Simulation summary

Q: What does PET-OMAD-S (machine-learned potential) give for Pb2Ti4O9F2 in C2/m?
A: The conventional cell volume (34 atoms) is 418.6 Å³.

Task: estimate the HSE result for KNbO3 in Pm-3m.
Answer: conventional cell volume 63.05 Å³ and number of atoms in the cell 5

Q: What does PET-OMat-S (machine-learned potential) give for NaLi2BiCl6 in R3?
A: The conventional cell volume (hexagonal axes, Z = 3) is 734.8 Å³.

Q: What does r²SCAN give for K2NaAlP2 in Ibam?
A: The conventional cell volume is 604.1 Å³ and the number of formula units Z is 4.